Simulation summary

CsKH2S2 in Pm / optB88-vdW / unit cell volume: 161.1 Å³ / number of atoms in the cell: 6
cubic Ga4Ni4RuFe3Mn4 in P-43m / DFT (LDA) / unit-cell volume: 180.2 Å³ / number of atoms in the cell: 16
rhombohedral BaNa4As2 in R-3m / DFT (PBEsol) / cell volume (hexagonal axes): 556.7 Å³ / number of atoms in the cell: 21 / volume per atom: 26.51 Å³
tetragonal ordered Ba0.25Sr0.25Ca0.5Te2 in P422 / DFT (r2SCAN) / unit-cell volume (12 atoms): 413.6 Å³
orthorhombic TaTi2CN2 in Imm2 / r2SCAN+rVV10 / volume of the unit cell: 120.6 Å³ / number of formula units Z: 2
SiGe in C2/m / DFT (PBEsol) / volume of the unit cell: 515.7 Å³ / number of formula units Z: 12
hexagonal CaSr2Cl6 in P-62m / DFT (r2SCAN) / unit cell volume (Z = 1): 219.1 Å³
tetragonal FeCdCl4 in I-4 / r2SCAN+U+rVV10 / cell volume V: 321.8 Å³ / number of formula units Z: 2